Computed values

[DFT (r2SCAN)] Ca6AuIn5 [Cmmm]: bulk modulus B0 = 40 GPa
[hybrid DFT (HSE06)] RaO [Fm-3m]: bulk modulus B0 = 68 GPa
[r2SCAN+rVV10] Ta2VTe6 [C2/m]: bulk modulus B0 = 29 GPa
[r2SCAN+U] Li3MnAl3O7 [Cm]: bulk modulus B0 = 156 GPa
[DFT (r2SCAN)] Sc6C2PS3 [C2/m]: bulk modulus B0 = 119 GPa
[DFT (r2SCAN)] Sc8CP3S4 [R-3m]: bulk modulus B0 = 108 GPa
[r2SCAN+rVV10] Ga2SnTe [I-42d]: bulk modulus B0 = 47 GPa
[rVV10] C6H23N3NiO7Se [P-1]: bulk modulus B0 = 20 GPa
[DFT (r2SCAN)] ScPd5Zn2 [I4/mmm]: bulk modulus B0 = 159 GPa
[r2SCAN+rVV10] MnN2O2 [P21/m]: bulk modulus B0 = 27 GPa
[PET-MAD-S 1.6 (machine-learned potential)] Sn3Ge3Pb2 [R3m]: bulk modulus B0 = 45 GPa
[r2SCAN+rVV10] NaLi2Al3(N3)3N3 [Pmn21]: bulk modulus B0 = 68 GPa